compound; space group; case; theory; Rh solution energy E_sol [eV]; solution enthalpy ΔH_sol of Rh at the solid solubility limit [eV]; Rh solute misfit volume ΔV [Å³]
Co7Ni2; P-31m; dilute Rh solute; r²SCAN; -0.03; 0.04; 4.5